hexagonal Nb₆FeAs₂ in P6̄2m; r2SCAN meta-GGA (remark: The state that began with all its spins parallel has lost its moments, and lies 15 meV per spin above this order in r2SCAN, which is far less than parallel spins do in the model. So its spins don't follow the model, and none of these values can be relied on); Weiss temperature: -166 K
Sr2CoMoO6 in C2/m; r²SCAN+U; Weiss temperature: -51 K
tetragonal NaMnAs in P4/nmm; r2SCAN meta-GGA; Weiss temperature: -2430 K; minimum spin-wave velocity: 10 km/s